DFT results

| compound | space group | system | experiment | theory | remark | result |
|---|---|---|---|---|---|---|
| triclinic F6InPt | No. 2 | at 300 kelvin | - | DFT (r2SCAN) | - | upper cut-off frequency enclosing 50% of the integrated spectral thermal conductivity κ(ω) for 100 nm grains 56 cm-1; upper cut-off frequency enclosing 90% of the integrated spectral thermal conductivity κ(ω) for 100 nm grains 132 cm-1 |
| monoclinic Li3PaS6Y2 | No. 12 | - | - | DFT (r2SCAN) | - | N(E_F) with SOC 0.42 per eV per atom |
| tetragonal AlGaGeN4Zn (001) | No. 82 | - | - | DFT (r2SCAN) | may be polar | E_surf 2.78 J/m^2 |
| monoclinic Al4O7Sr | No. 15 | - | Al4O7Sr (C2/c): optical gap = 5.11 eV (powder, doped with 15% Dy3+, combustion synthesis, UV absorption) | hybrid DFT (HSE06) | - | calculated bandgap 5.59 eV |
| ZnSnAs2(110) (I-42d) on top of GaAs(110) (F-43m) | - | - | - | r2SCAN+rVV10 with dielectric-dependent hybrid r2SCAN band edges | not checked against measurements | valence band offset E_v(ZnSnAs2) − E_v(GaAs) 0.15 eV; conduction band offset E_c(ZnSnAs2) − E_c(GaAs) -0.58 eV |
| orthorhombic GaGe2Mn6Nb3 | No. 71 | - | - | DFT (r2SCAN) | - | maximum on-site magnetic moment 3.37 μ_B; magnetization 1.08 T; absolute value of the spin polarization at E_F 29 %; FM stabilisation energy against the most favourable competing order 110 meV per magnetic atom |
| triclinic Au4S3Sr | No. 2 | - | - | DFT (r2SCAN) | - | mass density 8.41 g/cm^3; formation energy ΔE_cp relative to the most competing phases 13 meV per atom; cohesive energy 3.73 eV atom⁻¹ |
| Ba2RhAuN | P4/mmm | - | - | r2SCAN+rVV10 | - | volume-normalised absorption cross-section of a small spherical particle in water over 400–700 nm 26 μm²/μm³; volume-normalised absorption cross-section of a small spherical particle in water over 700–1350 nm 7.6 μm²/μm³ |
| cubic AgMg2Ni | No. 225 | - | - | SCAN | - | density of states N(E) averaged over approximately E_F ± 0.2 eV 0.414 states/eV per atom; Fermi velocity averaged over the Fermi surface 8.107 10⁵ m/s |
| cubic Al16Ir7Sc6 (100) | No. 225 | outermost layer 4 Al, subsurface Sc | - | DFT (r2SCAN) | - | E_vac − E_F 4.11 eV |
| orthorhombic B7Mn4Nb3 | No. 63 | - | - | DFT (r2SCAN) | - | ρλ along the worst axis 31.4 ×10⁻¹⁶ Ω m²; spin polarization of the current -7 % |
| AlO3Sc perovskite | No. 62 | Al_Sc defect, in the growth environment that most promotes this defect | - | r2SCAN with HSE06 band edges | further charges may be stable | defect formation energy of the +1 charge state for E_F at the valence band edge 0.40 eV; defect formation energy of the 0 charge state for E_F at the valence band edge 1.12 eV |
| MgNi2Sn | Fm-3m | (221) surface, no spin | - | DFT (r2SCAN) | - | E_surf 1.32 J/m^2 |
| tetragonal AgGaHg2Se4 | No. 121 | Tl_Hg defect, site fraction 1/8 | - | DFT (PBEsol) | - | ΔE_sub 0.36 eV |
| tetragonal Ag2MgS4Sn | No. 111 | n-type conduction | - | r2SCAN+SOC | The undoped crystal's own electrons and holes change the coefficient by 10 μV/K or more up to 10¹⁸ per cm³ at 900 K, and the second set's often at heavier doping and lower temperature too. Those values hang on the gap, and on giving electrons and holes the same relaxation time. r2SCAN usually makes a gap too narrow. HSE06 gives these bands a gap of 1.58 eV | thermoelectric power at 600 K and a carrier density of 1e+18 cm⁻³ -434 μV K⁻¹; thermoelectric power at 600 K and a carrier density of 1e+19 cm⁻³ -250 μV K⁻¹; thermoelectric power at 600 K and a carrier density of 1e+20 cm⁻³ -113 μV K⁻¹ |
| rhombohedral AsGe2ITe3 | No. 166 | - | - | r2SCAN+D4 | - | sliding barrier ΔE_slide 0.93 meV/Å²; sliding energy barrier (higher value if there are two interlayer gaps) 1.87 meV/Å² |
| hexagonal ordered PdSb0.25As0.75 | No. 187 | start: r²SCAN | - | G₀W₀@r2SCAN | - | hot-electron lifetime at 2 eV (G0W0) 6.9 fs; electron IMFP at 2 eV (G0W0) 4.1 nm; G0W0 hole lifetime at 2 eV 9.5 fs; hole λ_inel (2 eV, G₀W₀) 4.2 nm; electron IMFP at 5 eV (G0W0) 2.2 nm |
| RbZn2(BO3)Cl2 | R32 | Cl vacancy | - | hybrid DFT (HSE06) | - | (+1/0) donor level above the valence band 4.13 eV; (+1/0) donor level below the conduction band 1.48 eV; (0/−1) acceptor level above the valence band 4.63 eV; (0/−1) acceptor level below the conduction band 0.97 eV |
| Na2InSbI5Br | P1 | - | - | DFT (PBEsol) | - | bulk modulus K 15 GPa |
| rhombohedral ordered In1.5Ga0.5O3 | No. 148 | V_In defect | - | r2SCAN with HSE06 band edges | - | number of unpaired electrons per defect of charge +1 2; number of unpaired electrons per defect of charge 0 1; number of unpaired electrons per defect of charge -1 0.00; number of unpaired electrons per defect of charge -2 1; number of unpaired electrons per defect of charge -3 0.00 |
| monoclinic K2Co(CO3)2·4H2O (10-2) | No. 14 | outermost layer H, subsurface K | - | r2SCAN+U+rVV10 | - | E_surf 0.39 J/m^2 |
| tetragonal Au3Ni4 | No. 139 | - | - | DFT (r2SCAN) | - | elastic constant C11 232 GPa; elastic constant C12 149 GPa; elastic constant C13 165 GPa; elastic constant C33 176 GPa; elastic constant C44 58.1 GPa; elastic constant C66 57.4 GPa |
| hexagonal BaGe3O4 | No. 190 | - | - | DFT (PBEsol) | - | enthalpy of formation -1.78 eV atom⁻¹ |
| tetragonal CaEuPb2 | No. 123 | - | - | DFT (r2SCAN) | - | real dielectric function ε_1(633 nm) -5.8; imaginary relative permittivity (2nk) at 633 nm 10 |